{"formula": "Al5NbTaTi", "sg": "P4/mmm", "xc": "PET-OMAD-S (machine-learned potential)", "unit cell volume [Å³]": 127.9, "number of atoms in the cell": 8}
{"formula": "Rh4TiCd3", "sg": "P4/mmm", "xc": "PBEsol", "cell volume V (8 atoms) [Å³]": 123.7}
{"formula": "HgBa2CoO4", "sg": "P4/mmm", "xc": "SevenNet-l3i5 (machine-learned potential)", "remark": "doubtful: it relaxed to a cell whose proportions differ from the given one's by over 8%", "cell volume V [Å³]": 153.8, "number of formula units Z": 1}
{"formula": "OsThP", "sg": "I4_1md", "xc": "r²SCAN", "unit cell volume [Å³]": 240.6, "number of atoms in the cell": 12}
{"formula": "Fe3RuC4", "sg": "R3", "xc": "PET-OMat-S (machine-learned potential)", "cell volume (hexagonal axes) [Å³]": 213.1, "number of atoms in the cell": 24}
{"formula": "Zr3HfC4", "sg": "Pm-3m", "xc": "PET-OMat-S (machine-learned potential)", "cell volume [Å³]": 103.4, "number of formula units Z": 1}
{"formula": "In2La6O", "sg": "Fm-3m", "xc": "PBEsol", "unit-cell volume (Z = 4) [Å³]": 1020, "volume per atom [Å³]": 28.34}
{"formula": "SnAg2Au2Sb", "sg": "R3m", "xc": "r2SCAN+SOC", "volume of the conventional unit cell (hexagonal axes) [Å³]": 406.5, "number of formula units Z": 3}